First-principles data

diphosphorus trisulfide [#62]
functional: PET-OMAD-S+D3(BJ) (machine-learned potential)
unit cell volume: 356.1 Å³
number of atoms in the cell: 20

HgP2 [#33]
functional: DFT-PBEsol
unit cell volume: 270.6 Å³
number of formula units Z: 4

omega-titanium
functional: DFT-PBE
unit cell volume: 51.61 Å³
number of atoms in the cell: 3

Li3BiSe2Br2 [#156]
functional: r2SCAN+D4
unit cell volume: 203.7 Å³
number of formula units Z: 1
volume per atom: 25.46 Å³

LuNi [Pnma]
functional: revPBE+D3
unit cell volume: 143.9 Å³
number of formula units Z: 4

GaN [P63/mmc]
functional: DFT (LDA)
unit cell volume: 61.14 Å³
number of formula units Z: 2
volume per atom: 15.29 Å³

Pb6S3Se2Te [P3m1]
functional: DFT-r2SCAN
unit cell volume (12 atoms): 426.7 Å³

cubic BaTiO3 [Pm-3m]
functional: DFT-HSE06
unit cell volume: 62.90 Å³
number of atoms in the cell: 5

LiMgAlF6 [P312]
functional: DFT-PBEsol
unit cell volume (Z = 1): 88.58 Å³

L21 Co2FeSi
functional: DFT-r2SCAN
unit cell volume: 175.7 Å³
number of formula units Z: 4

Ba3SnHf2O9 [#123]
functional: DFT-PBEsol
unit cell volume (15 atoms): 213.8 Å³

anatase hafnium dioxide
functional: RPBE
unit cell volume: 176.0 Å³
number of atoms in the cell: 12
volume per atom: 14.67 Å³

Co2Pt3Ni4 [C2/m]
functional: DFT-PBEsol
unit cell volume (Z = 2): 217.9 Å³

GeSi8C [R3m]
functional: DFT-PBEsol
unit cell volume (hexagonal axes): 548.9 Å³
number of atoms in the cell: 30
volume per atom: 18.30 Å³

CuPt-ordered InGaSb2
functional: WC
unit cell volume (hexagonal axes): 386.1 Å³
number of formula units Z: 3

Ti4CN3 [#123]
functional: DFT-PBE
unit cell volume: 77.82 Å³
number of atoms in the cell: 8